{"compound": "Pd2MgCu3", "space_group": "P4/mmm, no. 123", "method": "HSE", "volume of the unit cell [Å³]": 84.59, "number of atoms in the cell": 6}
{"compound": "FeCo4Ni4", "space_group": "I4/mmm", "method": "PET-OMat-S (machine-learned potential)", "unit cell volume (Z = 2) [Å³]": 195.9}